{"compound": "Ca5MgSe6", "space_group": "C2/m", "system": "holes", "method": "r²SCAN + spin-orbit coupling", "absolute Seebeck coefficient S(T = 900 K) at doping level N = 1e+18 cm⁻³ [μV/K]": 644, "absolute Seebeck coefficient S(T = 900 K) at doping level N = 1e+19 cm⁻³ [μV/K]": 446, "absolute Seebeck coefficient S(T = 900 K) at doping level N = 1e+20 cm⁻³ [μV/K]": 254, "absolute Seebeck coefficient S(T = 900 K) at doping level N = 1e+21 cm⁻³ [μV/K]": 104}
{"compound": "ordered Sr0.75Ca0.25Te", "space_group": "Cmmm", "system": "electrons", "method": "r²SCAN + spin-orbit coupling", "absolute Seebeck coefficient S(T = 900 K) at doping level N = 1e+18 cm⁻³ [μV/K]": -628, "absolute Seebeck coefficient S(T = 900 K) at doping level N = 1e+19 cm⁻³ [μV/K]": -430, "absolute Seebeck coefficient S(T = 900 K) at doping level N = 1e+20 cm⁻³ [μV/K]": -238, "absolute Seebeck coefficient S(T = 900 K) at doping level N = 1e+21 cm⁻³ [μV/K]": -85}
{"compound": "Ba8In8O19", "space_group": "Cm", "system": "holes", "method": "r²SCAN + spin-orbit coupling", "remark": "The holes are so heavy that they may hop rather than move in bands, which the calculation assumes", "absolute Seebeck coefficient S(T = 900 K) at doping level N = 1e+18 cm⁻³ [μV/K]": 804, "absolute Seebeck coefficient S(T = 900 K) at doping level N = 1e+19 cm⁻³ [μV/K]": 606, "absolute Seebeck coefficient S(T = 900 K) at doping level N = 1e+20 cm⁻³ [μV/K]": 408, "absolute Seebeck coefficient S(T = 900 K) at doping level N = 1e+21 cm⁻³ [μV/K]": 216}
{"compound": "NiP2Se6", "space_group": "C2", "system": "holes", "method": "HSE06 + spin-orbit coupling", "absolute Seebeck coefficient S(T = 900 K) at doping level N = 1e+18 cm⁻³ [μV/K]": 72, "absolute Seebeck coefficient S(T = 900 K) at doping level N = 1e+19 cm⁻³ [μV/K]": 243, "absolute Seebeck coefficient S(T = 900 K) at doping level N = 1e+20 cm⁻³ [μV/K]": 273, "absolute Seebeck coefficient S(T = 900 K) at doping level N = 1e+21 cm⁻³ [μV/K]": 134}
{"compound": "orthorhombic scandium tungstate", "system": "electrons", "method": "r²SCAN + spin-orbit coupling", "absolute Seebeck coefficient S(T = 900 K) at doping level N = 1e+18 cm⁻³ [μV/K]": -735, "absolute Seebeck coefficient S(T = 900 K) at doping level N = 1e+19 cm⁻³ [μV/K]": -536, "absolute Seebeck coefficient S(T = 900 K) at doping level N = 1e+20 cm⁻³ [μV/K]": -338, "absolute Seebeck coefficient S(T = 900 K) at doping level N = 1e+21 cm⁻³ [μV/K]": -145}
{"compound": "ordered Cd0.5Zn0.5S", "space_group": "Pna2_1", "system": "electrons", "method": "HSE06 + spin-orbit coupling", "absolute Seebeck coefficient S(T = 900 K) at doping level N = 1e+18 cm⁻³ [μV/K]": -426, "absolute Seebeck coefficient S(T = 900 K) at doping level N = 1e+19 cm⁻³ [μV/K]": -235, "absolute Seebeck coefficient S(T = 900 K) at doping level N = 1e+20 cm⁻³ [μV/K]": -85}
{"compound": "ordered ZnSe0.75S0.25", "space_group": "P-43m", "system": "electrons", "method": "r²SCAN + spin-orbit coupling", "absolute Seebeck coefficient S(T = 900 K) at doping level N = 1e+18 cm⁻³ [μV/K]": -394, "absolute Seebeck coefficient S(T = 900 K) at doping level N = 1e+19 cm⁻³ [μV/K]": -206, "absolute Seebeck coefficient S(T = 900 K) at doping level N = 1e+20 cm⁻³ [μV/K]": -72}
{"compound": "LiGaCl4", "space_group": "P21/c", "system": "holes", "method": "HSE06 + spin-orbit coupling", "remark": "The holes are so heavy that they may hop rather than move in bands, which the calculation assumes", "absolute Seebeck coefficient S(T = 900 K) at doping level N = 1e+18 cm⁻³ [μV/K]": 837, "absolute Seebeck coefficient S(T = 900 K) at doping level N = 1e+19 cm⁻³ [μV/K]": 638, "absolute Seebeck coefficient S(T = 900 K) at doping level N = 1e+20 cm⁻³ [μV/K]": 440, "absolute Seebeck coefficient S(T = 900 K) at doping level N = 1e+21 cm⁻³ [μV/K]": 243}
{"compound": "fluorite-type strontium fluoride", "system": "holes", "method": "HSE06 + spin-orbit coupling", "absolute Seebeck coefficient S(T = 900 K) at doping level N = 1e+18 cm⁻³ [μV/K]": 976, "absolute Seebeck coefficient S(T = 900 K) at doping level N = 1e+19 cm⁻³ [μV/K]": 778, "absolute Seebeck coefficient S(T = 900 K) at doping level N = 1e+20 cm⁻³ [μV/K]": 579, "absolute Seebeck coefficient S(T = 900 K) at doping level N = 1e+21 cm⁻³ [μV/K]": 381}
{"compound": "Y2WO6", "space_group": "P2/c", "system": "holes", "method": "r²SCAN + spin-orbit coupling", "remark": "The holes are so heavy that they may hop rather than move in bands, which the calculation assumes", "absolute Seebeck coefficient S(T = 900 K) at doping level N = 1e+18 cm⁻³ [μV/K]": 852, "absolute Seebeck coefficient S(T = 900 K) at doping level N = 1e+19 cm⁻³ [μV/K]": 654, "absolute Seebeck coefficient S(T = 900 K) at doping level N = 1e+20 cm⁻³ [μV/K]": 455, "absolute Seebeck coefficient S(T = 900 K) at doping level N = 1e+21 cm⁻³ [μV/K]": 258}
{"compound": "LaTa3O9", "space_group": "Pnma", "system": "electrons", "method": "HSE06 + spin-orbit coupling", "absolute Seebeck coefficient S(T = 900 K) at doping level N = 1e+18 cm⁻³ [μV/K]": -750, "absolute Seebeck coefficient S(T = 900 K) at doping level N = 1e+19 cm⁻³ [μV/K]": -552, "absolute Seebeck coefficient S(T = 900 K) at doping level N = 1e+20 cm⁻³ [μV/K]": -353, "absolute Seebeck coefficient S(T = 900 K) at doping level N = 1e+21 cm⁻³ [μV/K]": -152}
{"compound": "anti-Ruddlesden–Popper Ca4Bi2O", "system": "holes", "method": "HSE06 + spin-orbit coupling", "absolute Seebeck coefficient S(T = 900 K) at doping level N = 1e+18 cm⁻³ [μV/K]": 514, "absolute Seebeck coefficient S(T = 900 K) at doping level N = 1e+19 cm⁻³ [μV/K]": 337, "absolute Seebeck coefficient S(T = 900 K) at doping level N = 1e+20 cm⁻³ [μV/K]": 158}